First-principles data

| Crystal | Space group | Method | Near-Fermi-level density of states (DOS, window half-width ≈ 0.2 eV) [states/eV per atom] |
|---|---|---|---|
| CdSiAsN | I2_12_12_1 | r²SCAN | 0.024 |